{"formula": "Gd1 Hg7 Li1 S8 Se8 Zn7", "sg": "Cm", "xc": "r2SCAN+rVV10", "volume of the unit cell (Z = 2) [Å³]": 1552}
{"formula": "S2 Sb2 Se1", "sg": "Pnma", "xc": "r2SCAN+rVV10", "volume of the unit cell [Å³]": 525.4, "number of formula units Z": 4, "volume per atom [Å³]": 26.27}
{"formula": "KrCl2", "sg": "P42/mnm", "xc": "rVV10", "volume of the unit cell [Å³]": 243.9, "number of atoms in the cell": 6}
{"formula": "Ba1 Bi1 Ca1 F1", "sg": "P4/nmm", "xc": "DFT-r2SCAN", "volume of the unit cell (8 atoms) [Å³]": 244.5, "volume per atom [Å³]": 30.56}
{"formula": "NaCl-type strontium sulfide", "xc": "MACE-MPA-0 (machine-learned potential)", "volume of the unit cell (8 atoms) [Å³]": 222.6}
{"formula": "Ag1 Ba1 F1 S1", "sg": "P4/nmm", "xc": "DFT-r2SCAN", "volume of the unit cell (Z = 2) [Å³]": 168.8, "volume per atom [Å³]": 21.10}
{"formula": "V1 W1", "sg": "Fd-3m", "xc": "SOGGA11", "volume of the unit cell (Z = 8) [Å³]": 242.0}
{"formula": "C1 Nb1 Ti6", "sg": "P-3m1", "xc": "DFT-r2SCAN", "volume of the unit cell [Å³]": 128.3, "number of formula units Z": 1, "volume per atom [Å³]": 16.04}
{"formula": "La1 Mg1 Sb2", "sg": "P4/nmm", "xc": "DFT-r2SCAN", "volume of the unit cell (Z = 2) [Å³]": 226.7}
{"formula": "Hg1 Mg1 P4 Pb2", "sg": "I-4", "xc": "DFT-r2SCAN", "volume of the unit cell [Å³]": 427.8, "number of formula units Z": 2}
{"formula": "ordered Ba1.5Sr0.5HfSe3S", "sg": "C2", "xc": "DFT-r2SCAN", "volume of the unit cell (28 atoms) [Å³]": 917.4}
{"formula": "HfTaN2", "sg": "P-6m2", "xc": "DFT-r2SCAN", "volume of the unit cell (Z = 1) [Å³]": 44.21}
{"formula": "Sr2Au2PSb", "sg": "Amm2", "xc": "PET-OMAD-S (machine-learned potential)", "volume of the unit cell [Å³]": 300.5, "number of atoms in the cell": 12}
{"formula": "Sc3S4", "sg": "I4/mmm", "xc": "DFT-r2SCAN", "volume of the unit cell [Å³]": 275.9, "number of atoms in the cell": 14, "volume per atom [Å³]": 19.71}
{"formula": "rhombohedral perovskite PrNiO3", "xc": "DFT-r2SCAN", "volume of the unit cell (hexagonal axes) [Å³]": 332.7, "number of atoms in the cell": 30}
{"formula": "rhombohedral K2Sn2O3", "xc": "DFT-PBE", "volume of the unit cell (hexagonal axes) [Å³]": 471.6, "number of formula units Z": 3}
{"formula": "CoMn2Br6", "sg": "Pnnm", "xc": "r2SCAN+rVV10", "volume of the unit cell [Å³]": 447.5, "number of atoms in the cell": 18, "volume per atom [Å³]": 24.86}
{"formula": "Pb3 Rb2 Te5", "sg": "C2/m", "xc": "DFT-PBEsol", "volume of the unit cell (20 atoms) [Å³]": 780.2}
{"formula": "D022 niobium trialuminide", "xc": "DFT-r2SCAN", "volume of the unit cell (8 atoms) [Å³]": 126.1}
{"formula": "As4 Mo1 Nb1", "sg": "P2/m", "xc": "DFT-PBEsol", "volume of the unit cell (12 atoms) [Å³]": 205.5}
{"formula": "Fe5 Si1", "sg": "Cmmm", "xc": "DFT-HSE06", "volume of the unit cell [Å³]": 148.0, "number of formula units Z": 2}
{"formula": "nickel bismuthide", "sg": "Cmcm", "xc": "DFT-PBEsol", "volume of the unit cell [Å³]": 146.1, "number of atoms in the cell": 8, "volume per atom [Å³]": 18.27}
{"formula": "B1 Be4 N1 O4", "sg": "Cmc21", "xc": "DFT-PBE", "volume of the unit cell (40 atoms) [Å³]": 271.2}
{"formula": "Ca1 Ge2 Pd1 Pt1", "sg": "I-4m2", "xc": "DFT-r2SCAN", "volume of the unit cell (Z = 2) [Å³]": 188.3}
{"formula": "C1 Ca1 F1 K1 O3", "sg": "P-6m2", "xc": "SevenNet-0+D3(BJ) (machine-learned potential)", "volume of the unit cell (Z = 1) [Å³]": 101.4}
{"formula": "Na1 Sb1 Sr2", "sg": "Fm-3m", "xc": "r2SCAN+rVV10", "volume of the unit cell [Å³]": 542.2, "number of atoms in the cell": 16}
{"formula": "Cu1 In1 Si1 Te4", "sg": "I-4", "xc": "HSE06+D3", "volume of the unit cell [Å³]": 399.3, "number of atoms in the cell": 14}
{"formula": "Ag2 Mg1 Se4 Si1", "sg": "I-4", "xc": "DFT-r2SCAN", "volume of the unit cell (Z = 2) [Å³]": 402.1, "volume per atom [Å³]": 25.13}
{"formula": "nickel selenide", "sg": "P42/mnm", "xc": "DFT-r2SCAN", "volume of the unit cell (Z = 4) [Å³]": 150.0, "volume per atom [Å³]": 18.76}
{"formula": "Hg1 S1 Se1 Zn1", "sg": "P3m1", "xc": "PET-MAD-S 1.6 (machine-learned potential)", "volume of the unit cell [Å³]": 195.1, "number of formula units Z": 2}
{"formula": "Mg4 S1 Sn2 Te5", "sg": "P3m1", "xc": "DFT-PBEsol", "volume of the unit cell [Å³]": 315.4, "number of formula units Z": 1}
{"formula": "Cr1 Mo3 W2", "sg": "Amm2", "xc": "PET-OMat-S (machine-learned potential)", "volume of the unit cell (12 atoms) [Å³]": 183.2}